At the r²SCAN level, RhZn2 (Pnma) shows a mass per unit volume of 9.57 g/cm3, a ΔE vs. competing phases of 9 meV/atom, a cohesive energy per atom of 3.21 eV atom⁻¹ and a total density of states (TDOS) at EF of 0.32 per eV per atom. According to r²SCAN+D4, AgPS3 (C2/m) has a mass per unit volume of 3.33 g/cm3 and a ΔE vs. competing phases of 53 meV/atom. According to GGA-PBE, zinc-blende CoO (F-43m) has a mass per unit volume of 5.53 g/cm3, a ΔE vs. competing phases of 171 meV/atom and a cohesive energy per atom of 4.79 eV atom⁻¹. Experiment gives CoO (Fm-3m) a cohesive energy of 937 kJ/mol (heats of formation). Experiment gives CoO (rock salt, Fm-3m) a density of 6.44 g/cm³ (303 K, X-ray density). At the r²SCAN+U level, CsI (Fm-3m) shows a mass per unit volume of 3.65 g/cm3. When CsI (Pm-3m) is measured, the density is 4.53 g/cm³.